Computed values

HSE06 with spin–orbit coupling gives holes in rhombohedral In2MgSe2S2 (R-3m) a thermoelectric power at 600 K and a carrier density of 1e+18 cm⁻³ of 764 μV/K, a thermoelectric power at 600 K and a carrier density of 1e+19 cm⁻³ of 566 μV/K, a thermoelectric power at 600 K and a carrier density of 1e+20 cm⁻³ of 368 μV/K and a thermoelectric power at 600 K and a carrier density of 1e+21 cm⁻³ of 176 μV/K.